Simulation summary

Formula; Space group; Case; Theory; Result
monoclinic Cu(NH3)5F2·NH3; P21; -; r²SCAN+rVV10; "elastic constant (C44) 12.6 GPa; elastic constant (C55) 8.0 GPa; elastic constant (C66) 11.1 GPa; elastic constant (C15) -4.1 GPa; elastic constant (C25) -0.6 GPa; elastic constant (C35) 7.1 GPa"
tetragonal LiInTe2 (lithium indium telluride); I-42d; -; HSE06+D3; formation energy -0.71 eV/atom
double perovskite Ba2CaIrO6; -; -; r2SCAN meta-GGA; formation energy -2.39 eV/atom
tetragonal Ag6GeO4(SO4); I41/amd; n-type carriers; HSE06 + SOC; "Seebeck coefficient at 600 K (doping 1e+18 per cm³) -516 μV/K; Seebeck coefficient at 600 K (doping 1e+19 per cm³) -321 μV/K; Seebeck coefficient at 600 K (doping 1e+20 per cm³) -141 μV/K"
monoclinic Sc4OsCl4 (scandium osmium chloride); C2/c; n-type carriers; HSE06 + SOC; highest power factor over relaxation time (300 K) 12 ×10¹⁰ W/(m K² s)
trigonal ordered Mg0.2Zn0.8Se; P3m1; -; r²SCAN+rVV10; "density 4.88 g/cm³; energy above competing phases 18 meV/atom; cohesive energy 3.14 eV/atom"
orthorhombic SrTb2S4 (strontium terbium sulfide); Pnma; -; r2SCAN meta-GGA; static dielectric constant 16.5
Ni2Pd2Si; Cmmm; 1 + 1 superlattice; PET-OMat-S (machine-learned potential); "shear modulus (Hill average) 48.27 GPa; Young's modulus (Hill average) 131.6 GPa; highest zone-centre vibration of the computed cell 368.8 cm⁻¹; Poisson's ratio (Hill average) 0.363; longitudinal speed of sound in a polycrystal 5.080 km/s; transverse speed of sound in a polycrystal 2.353 km/s"